Nb₂MnSi₂ in C2/m, #12 | r2SCAN | plasma frequency 1.99 eV | rms Fermi velocity 2.58 ×10⁵ m/s | resistivity times mean free path 34.4 ×10⁻¹⁶ Ω m² | lowest plasma frequency 1.87 eV | highest plasma frequency 2.18 eV | resistivity times mean free path along best axis 29.7 ×10⁻¹⁶ Ω m²
Ba₂CuGa₅ in Cmcm, #63 | r2SCAN | states at the Fermi level 0.39 per eV per atom